niobium vanadium oxide (NbV₂O₇) [Pa-3, no. 205] by r²SCAN+U => niobium electric field gradient (Vzz) 0.71 ×10²¹ V/m², ηQ(Nb) 0.00, abs(CQ) for Nb 5.48 MHz, highest-frequency Nb NQR line 0.914 MHz, vanadium electric field gradient (Vzz) 1.49 ×10²¹ V/m², ηQ(V) 0.00